First-principles data

Task: estimate the HSE06 result for a (10-1)-oriented Ba6Si2O surface (space group P21/c) (top layer Ba, then Ba and Ba, from the bulk band edges).
Answer: conduction band minimum below the vacuum level 1.8 eV